MgCdZn$_{2}$Se$_{4}$ (space group Amm2, no. 38) by r2SCAN+D3(BJ) → cell volume 394.5 Å³, number of formula units Z 2, volume per atom 24.66 Å³
Ni$_{9}$CuGe$_{2}$ (space group P4/mmm, no. 123) by r2SCAN → cell volume (12 atoms) 131.3 Å³
hcp Tc (space group P63/mmc) by vdW-DF-cx → cell volume 28.07 Å³, number of atoms in the cell 2
wolframite-type ScNbO$_{4}$ (space group P2/c, no. 13) by HSE06 → cell volume (Z = 2) 138.7 Å³
Ag$_{2}$CdSnSe$_{3}$Te (space group Cm, no. 8) by PBEsol → cell volume 456.5 Å³, number of formula units Z 2, volume per atom 28.53 Å³
Na$_{2}$PuCl$_{6}$ (space group C2/m, no. 12) by r2SCAN → cell volume 512.2 Å³, number of atoms in the cell 18, volume per atom 28.46 Å³
Zr3Cu5Al3 (space group P3m1) by r2SCAN → cell volume 174.0 Å³, number of atoms in the cell 11, volume per atom 15.82 Å³
ScW(PO$_{4}$)$_{3}$ (space group R$\bar{3}$, no. 148) by r2SCAN → cell volume (hexagonal axes) 1443 Å³, number of atoms in the cell 102
MoAg (space group P2$_{1}$/m, no. 11) by PBEsol → cell volume 63.95 Å³, number of formula units Z 2
In$_{3}$Al$_{2}$P$_{5}$ (space group I$\bar{4}$m2, no. 119) by HSE06 → cell volume 468.5 Å³, number of formula units Z 2
FeSi-type RuSi (space group P213) by PBEsol → cell volume (Z = 4) 103.0 Å³
NbMoCu2Al4 (space group C2) by MACE-MPA-0 (machine-learned potential) → cell volume 711.6 Å³, number of atoms in the cell 48